HgSiF₆ in R-3
functional: r2SCAN meta-GGA
cell volume V (hexagonal axes): 299.0 Å³
number of atoms in the cell: 24

MgCd₂Se₃ in Cmc2₁
functional: r2SCAN meta-GGA
unit cell volume (24 atoms): 671.4 Å³

Ga₂O₃ in R3m
functional: GGA-PBEsol
unit cell volume (hexagonal axes): 154.2 Å³
number of atoms in the cell: 15

Rh₂Pd₇ in Fmmm
functional: HSE06 hybrid DFT
remark: doubtful
unit cell volume (Z = 4): 533.7 Å³
volume per atom: 14.82 Å³

TlTaB₂O₆ in Pmn2₁
functional: HSE06 hybrid DFT
volume of the unit cell (20 atoms): 283.8 Å³

Ge
functional: MS2
volume of the conventional unit cell: 182.7 Å³
number of atoms in the cell: 8
volume per atom: 22.84 Å³

MnFe₂TiO₆ in R3
functional: r2SCAN+U
conventional cell volume (hexagonal axes): 314.4 Å³
number of atoms in the cell: 30

Bi₄As₂Se₃S in Cm
functional: BEEF-vdW
conventional cell volume: 589.7 Å³
number of atoms in the cell: 20
volume per atom: 29.49 Å³

LaAuSi in I4₁md
functional: GGA-PBE
unit cell volume (12 atoms): 282.4 Å³

TiO₂ in P4₂/nmc
functional: vdW-DF-cx
unit cell volume: 58.28 Å³
number of formula units Z: 2
volume per atom: 9.714 Å³

La2Ge in I4/mmm
functional: r2SCAN meta-GGA
unit-cell volume (Z = 4): 365.6 Å³

Ag₂CdSnTe₂SSe in P1
functional: HSE06 hybrid DFT
unit-cell volume (8 atoms): 239.9 Å³

Ti₈In in I4/mmm
functional: GGA-PBEsol
unit cell volume: 307.8 Å³
number of formula units Z: 2
volume per atom: 17.10 Å³

TaTe₄ in P4/mcc
functional: r2SCAN meta-GGA
unit cell volume (Z = 2): 302.7 Å³

Fe₅Pt₃ in P4/mmm
functional: r2SCAN meta-GGA
volume of the unit cell: 107.4 Å³
number of formula units Z: 1

TaVO₅ in Pmn2₁
functional: PET-MAD-S 1.6 (machine-learned potential)
volume of the unit cell (14 atoms): 181.5 Å³

RhSi₃ in C2/c
functional: r2SCAN meta-GGA
unit-cell volume: 685.0 Å³
number of formula units Z: 12

BaMgO₂ in P3₁21
functional: rigid-ion Morse (force field)
conventional cell volume (12 atoms): 208.9 Å³

antifluorite Be₂C
functional: OFR2
conventional cell volume: 82.08 Å³
number of formula units Z: 4

Mn₂FeGa₃ in P4/mmm
functional: r2SCAN meta-GGA
cell volume V (6 atoms): 82.20 Å³

B2 ScRu in Pm-3m
functional: RPBE
unit cell volume (2 atoms): 33.91 Å³
volume per atom: 16.96 Å³

SrTi₂O₅ in Cmcm
functional: r2SCAN+U
unit cell volume (32 atoms): 392.3 Å³

Hf₂MoPt in P4/mmm
functional: GGA-PBEsol
conventional cell volume: 70.52 Å³
number of formula units Z: 1
volume per atom: 17.63 Å³

Ba2HfRuO6 in Fm-3m
functional: MACE-MPA-0 (machine-learned potential)
unit-cell volume (40 atoms): 563.6 Å³
volume per atom: 14.09 Å³

B₃NP₂ in Imm2
functional: DFT-LDA
unit cell volume (12 atoms): 112.9 Å³

CaZn₂Si₂ in I4/mmm
functional: r2SCAN meta-GGA
cell volume (10 atoms): 178.7 Å³
volume per atom: 17.87 Å³

Eu₂Pd₅Au in P4/mmm
functional: r2SCAN meta-GGA
volume of the conventional unit cell: 146.1 Å³
number of atoms in the cell: 8

ZrSn₂SiO₈ in P3m1
functional: GGA-PBEsol
cell volume: 308.9 Å³
number of atoms in the cell: 12
volume per atom: 25.74 Å³

B2 MgAg in Pm-3m
functional: r2SCAN meta-GGA
cell volume: 35.92 Å³
number of formula units Z: 1

CsAgCl₂ in P4/mbm
functional: GGA-PBEsol
cell volume V: 260.9 Å³
number of formula units Z: 2
volume per atom: 32.61 Å³

NbTiSi₄ in C2/m
functional: MACE-MPA-0 (machine-learned potential)
unit cell volume (24 atoms): 351.0 Å³

Cr7C3 in P63mc
functional: r2SCAN meta-GGA
conventional cell volume (20 atoms): 185.4 Å³